DFT results

According to DFT (r2SCAN), Ba4EuPd3O12 (C2/m, monoclinic) has a total magnetic moment per atom of 0.25 μB/atom. According to DFT (r2SCAN), Y3RhPt2Zn2In (Amm2, orthorhombic) has an electronic DOS at the Fermi energy of 0.73 per eV per atom. Experiment gives CdTe (F-43m) a refractive index of 2.7 (mid-IR optics). At the DFT (LDA) level, CsCl-type CdTe shows a reflectance at 589 nm of 60.14 %, a n at 589 nm of 2.239, an extinction coefficient at 589 nm of 3.461, a n at 193 nm of 0.849 and an extinction coefficient at 193 nm of 2.079. According to r²SCAN+rVV10, C12H14O6 (P2_1/c, monoclinic) has an energy above the convex hull of 189 meV/atom, a cohesive energy of 4.88 eV/atom and a calculated density of 1.54 g/cm³.